Cu3S2 (R32) by DFT-HSE06 -> unit-cell volume (hexagonal axes) 234.7 Å³, number of atoms in the cell 15, volume per atom 15.64 Å³
NbCuSiSb (P4/nmm) by r2SCAN+rVV10 -> unit-cell volume 281.1 Å³, number of atoms in the cell 16, volume per atom 17.57 Å³